Calculated properties

We ran r2SCAN meta-GGA on tetragonal SrSc2ThO6 (space group P4/nbm) and found that its unit cell volume (Z = 2) is 262.6 Å³. When SnGe2SiO8 (space group C2) is calculated with r2SCAN meta-GGA, the unit cell volume is 362.4 Å³ and the number of formula units Z is 2. We ran SevenNet-0 (machine-learned potential) on orthorhombic Y3AlO6 (space group Cmc21) and found that its unit cell volume (40 atoms) is 536.5 Å³ and its volume per atom is 13.41 Å³. When hexagonal La2O2S is calculated with r2SCAN+D3, the unit cell volume is 98.25 Å³, the number of formula units Z is 1 and the volume per atom is 19.65 Å³. We ran GGA-PBEsol on Mg2Cd2ZnS5 (space group Imm2) and found that its unit cell volume is 453.2 Å³ and its number of atoms in the cell is 20. We ran HSE06 hybrid DFT on Sc3Pd4Zn2 (space group C2/m) and found that its unit cell volume is 306.3 Å³ and its number of formula units Z is 2. When zinc-blende BAs is calculated with HSE06+D3, the unit cell volume is 105.4 Å³, the number of atoms in the cell is 8 and the volume per atom is 13.18 Å³. We ran GGA-PBEsol on tetragonal CrRh2Pb (space group I4/mmm) and found that its unit cell volume (Z = 2) is 123.2 Å³ and its volume per atom is 15.40 Å³.